Ag2CuAsTe4 in I-42m was studied in r2SCAN+rVV10, where its unit-cell volume equals 468.3 Å³, its number of atoms in the cell equals 16 and its volume per atom equals 29.27 Å³.
Within r²SCAN, MnMoF6 in R-3 is found to have a unit-cell volume (hexagonal axes, Z = 3) of 337.0 Å³.